First-principles data

According to r²SCAN+D3(BJ), 6R-TaSe2 (R3m) (at 3 GPa) has a relative volume variation of -5.727 %. At the r²SCAN+D3(BJ) level, Zr2VS4Se2 (P3m1, #156) (at p = 6 GPa) shows a relative volume variation of -11.42 %. At the r²SCAN level, Ag2NiAu (P4/mmm, #123) (at p = 1.5 GPa) shows a relative volume variation of -1.072 %. According to HSE, KMg4PAs2 (P4/mmm, #123) (at p = 2 GPa) has a relative volume variation of -6.006 %. According to r²SCAN+D3(BJ), CdI2-type SiS2 (P-3m1) (at 3 GPa) has a relative volume variation of -6.584 %. At the r²SCAN level, AlN (P42/mnm, #136) (at p = 6 GPa) shows a relative volume variation of -2.829 %. According to r²SCAN, Ru5Pt2Si2Ge2 (P3m1) (at 20 GPa) has a relative volume variation of -8.593 %. According to GGA-PBEsol, Fe3InSn2 (P6/mmm, #191) (at p = 8 GPa) has a relative volume variation of -5.502 %. At the r²SCAN level, MgTe (R3m, #160) (at p = 1 GPa) shows a relative volume variation of -2.571 %. According to r²SCAN, CsRbInGaO4 (I-4, #82) (at p = 6 GPa) has a relative volume variation of -8.981 %. At the HSE06+D3 level, CS14 (R-3m) (at 8 GPa) shows a relative volume variation of -31.38 %.